| formula | space group | functional | remark | result |
|---|---|---|---|---|
| rhombohedral Al3GaZn2O8 | R-3m | DFT (PBEsol) | - | unit cell volume (hexagonal axes, 42 atoms) 406.7 Å³; volume per atom 9.683 Å³ |
| tetragonal NbFr2Br4Cl2 | I4/mmm | r2SCAN+rVV10 | - | cell volume (18 atoms) 614.5 Å³ |
| tetragonal Al5Cu3Ni2 | P4/mmm | DFT (PBE) | - | unit cell volume 128.5 Å³; number of formula units Z 1; volume per atom 12.85 Å³ |
| Fe4Co3NiB4 | Amm2 | DFT (PBEsol) | - | unit cell volume (Z = 2) 203.9 Å³ |
| hexagonal SnCsP | P63mc | DFT (r2SCAN) | - | unit-cell volume 203.3 Å³; number of formula units Z 2; volume per atom 33.88 Å³ |
| orthorhombic Bi3RhMn | Cmmm | r2SCAN+rVV10 | - | unit cell volume 501.6 Å³; number of formula units Z 4 |
| DyNiAl | P-62m | DFT (r2SCAN) | - | volume of the unit cell 160.5 Å³; number of formula units Z 3 |
| alpha-cobalt | P63/mmc | hybrid DFT (HSE06) | - | unit cell volume 24.16 Å³; number of atoms in the cell 2 |
| monoclinic WP4 | C2/c | rev-vdW-DF2 | - | unit cell volume (Z = 4) 327.0 Å³ |
| tetragonal RbClF | I4/mmm | DFT (PBEsol) | - | unit cell volume (12 atoms) 290.8 Å³; volume per atom 24.23 Å³ |
| tetragonal Sn2ZrGeO8 | I-4 | MACE-MPA-0 (machine-learned potential) | - | cell volume (Z = 2) 270.9 Å³ |
| monoclinic Y4SiGe3O14 | Pm | DFT (r2SCAN) | - | conventional cell volume 296.3 Å³; number of formula units Z 1 |
| Li2PtAl2 | R-3m | DFT (r2SCAN) | - | cell volume (hexagonal axes) 214.5 Å³; number of formula units Z 3 |
| Ba6RhAs2Cl3 | C2/m | r2SCAN+rVV10 | - | cell volume V 832.6 Å³; number of atoms in the cell 24 |
| cubic AlCa3N | Pm-3m | r2SCAN+D3(BJ) | - | conventional cell volume (Z = 1) 115.9 Å³ |
| orthorhombic MnNiMg14O16 | Pmmm | r2SCAN+U | - | conventional cell volume 300.8 Å³; number of atoms in the cell 32 |
| monoclinic ZnMgSSe | Cm | DFT (PBEsol) | - | conventional cell volume 539.8 Å³; number of formula units Z 6; volume per atom 22.49 Å³ |
| triclinic C7NH3S | P1 | r2SCAN+D3(BJ) | doubtful: this method may have relaxed the cell to another structure than the given one | unit-cell volume 263.6 Å³; number of atoms in the cell 24 |
| 15R-ZnS | R3m | DFT (r2SCAN) | - | unit cell volume (hexagonal axes, Z = 15) 586.9 Å³; volume per atom 19.56 Å³ |
| cubic tungsten carbide | F-43m | DFT (PBEsol) | - | volume of the conventional unit cell 101.6 Å³; number of atoms in the cell 8 |
| orthorhombic FeNi3 | Pmmn | EAM (force field) | - | volume of the unit cell 84.34 Å³; number of formula units Z 2 |
| spinel CdLu2Se4 | - | HSE06+D3 | - | unit cell volume 1499 Å³; number of formula units Z 8 |
| hexagonal TiW3S4Se4 | P-6m2 | PBE+D3(BJ) | - | cell volume V (Z = 1) 225.0 Å³; volume per atom 18.75 Å³ |
| rhombohedral CuLiHBr | R3m | DFT (PBE) | - | volume of the unit cell (hexagonal axes) 207.2 Å³; number of formula units Z 3 |
| orthorhombic B2AsSb | Aem2 | DFT (r2SCAN) | - | unit cell volume 506.6 Å³; number of atoms in the cell 32; volume per atom 15.83 Å³ |
| hexagonal LiZrSi | P-6m2 | DFT (r2SCAN) | - | cell volume 48.34 Å³; number of atoms in the cell 3; volume per atom 16.11 Å³ |
| RaPtBr5Cl | Cm | PET-MAD-S 1.6 (machine-learned potential) | - | cell volume V 507.6 Å³; number of atoms in the cell 16 |
| Nb3Ni2Al7 | Fmmm | PET-OMat-S (machine-learned potential) | - | cell volume V (Z = 4) 741.7 Å³ |
| farringtonite magnesium phosphate | P21/c | r2SCAN+D3 | - | conventional cell volume 312.3 Å³; number of atoms in the cell 26 |
| orthorhombic Ti2HfGeO8 | Cmmm | DFT (PBEsol) | - | unit cell volume 254.9 Å³; number of formula units Z 2; volume per atom 10.62 Å³ |
| monoclinic Po3TeSe8 | C2 | rVV10 | - | unit cell volume 712.0 Å³; number of atoms in the cell 24 |
| tetragonal CsSiB2 | I4/mmm | r2SCAN+rVV10 | - | unit cell volume (16 atoms) 336.5 Å³ |